Simulation summary

We ran r2SCAN shifted to the HSE06 gap on TlGaO2 (space group Ima2) and found that its refractive index in the long-wavelength limit is 2.24, its optical permittivity ε_opt is 5.03, its index of refraction at 589 nm is 2.36, its long-wavelength birefringence is 0.152, its 589 nm birefringence is 0.200 and its constringence is 13.
We ran r²SCAN on Sc4NiAl (space group F-43m) and found that its Sc-3d N(EF) per eV per Sc atom is 0.83, its Ni-3d N(EF) per eV per Ni atom is 0.27 and its Al-3p N(EF) per eV per Al atom is 0.24.
When the (110) facet of V2SiO4 (space group Pnma) (2 O termination above SiO) is calculated with r2SCAN+U, the depth of empty surface states below the conduction band minimum is 1.14 eV and the scalar surface stress ½ Tr f (positive if tensile) is 1.2 N/m.
When YCoZn (space group C2/m) is calculated with r²SCAN, the μ_Y is -0.16 Bohr magnetons, the μ_Co is 1.49 Bohr magnetons and the μ_Zn is -0.03 Bohr magnetons.
We ran r2SCAN with HSE06 band edges on europium replacing barium in BaAl4O7 (space group Pnma) and found that its zero-phonon energy for electron capture at a centre of charge +1 is 3.54 eV, its reorganisation energy λ for electron capture by a centre of charge +1 is 1.02 eV, its mean phonon energy of the q → q − 1 electron-capture transition with q = +1 is 57 meV, its S (Huang–Rhys, lower bound) for e⁻ capture at q = +1 is 18.0 and its PL peak position for radiative electron capture by the +1 charge state is 2.52 eV.
We ran r²SCAN on CsTlP2S6 (space group Imm2) and found that its compression modulus is 10 GPa.
We ran HSE on MgCdVO4 (space group Cm) and found that its volume is 12 Å³ per atom.
When Na2Si3O7·H2O (space group P2_1/c) is calculated with r²SCAN, the Pugh's ratio B/G is 1.44, the vl is 5.89 km/s, the shear wave velocity is 3.53 km/s, the mean sound speed is 3.91 km/s, the Debye temperature is 504 K and the minimum lattice contribution to the thermal conductivity is 1.4 W/m-K.
When Ti5Pd4P4 (space group I4/m) is calculated with r²SCAN, the second-order elastic constant C11 is 277 GPa, the second-order elastic constant C12 is 90.4 GPa, the second-order elastic constant C13 is 150 GPa, the second-order elastic constant C33 is 256 GPa, the second-order elastic constant C44 is 100 GPa and the second-order elastic constant C66 is 60.0 GPa.
We ran r²SCAN on MoMnInC (space group P-3m1) and found that its shortest Mn–C bond length is 2.01 angstrom, its shortest Mo–C bond length is 2.11 angstrom and its shortest Mn–In bond length is 2.88 angstrom.
When a sulfur monovacancy in ordered Mg0.2Zn0.8S (space group P3m1) (Wyck. 1a, frac. coords. 0 0 0.13) is calculated with r2SCAN with HSE06 band edges, the zero-phonon energy for electron capture at a centre of charge +1 is 2.10 eV, the reorganisation energy λ for electron capture by a centre of charge +1 is 1.16 eV, the mean phonon energy of the q → q − 1 electron-capture transition with q = +1 is 21 meV, the S (Huang–Rhys, lower bound) for e⁻ capture at q = +1 is 56.1, the classical NMP barrier (e⁻ capture, initial charge state +1) is 0.19 eV and the PL peak position for radiative electron capture by the +1 charge state is 0.94 eV.
When Ge2Bi2Te5 (space group Cm) (+0.8% biaxial strain in the (100) plane) is calculated with HSE, the computed energy band gap is 0.4 eV.
When monolayer Bi2Te3 on Mg(0001) is calculated with r2SCAN+rVV10 with HSE06 band edges (remark: this method failed a lab check: a barrier's change between two contacts, against spectra), the Schottky barrier Φp is 1.51 eV.
When CaMgAu4Zn2 (space group R-3m) is calculated with r²SCAN, the L* is 90, the CIELAB a* (+ red, − green) is 1, the yellowness (b*) is 12 and the C* (CIELAB color) is 12.
When the (100) facet of RuGa3 (space group P4_2/mnm) (2 Ga termination above RuGa2 and, on the other side, RuGa2 termination above RuGa2) is calculated with r²SCAN, the avg. surface energy γs is 1.55 J/m² and the directionally averaged mean tensile surface stress f is 1.1 N/m.
We ran optB86b-vdW on V4O7 (space group P-1) and found that its net spin moment is 0.5 Bohr magnetons per atom.